First-principles data

Crystal	Symmetry	Functional	Result
MgGa2Se3Te	C2	HSE06	unit-cell volume (28 atoms) 766.8 Å³
LaYGaAl	F-43m	PBEsol+SOC	unit cell volume (16 atoms) 386.0 Å³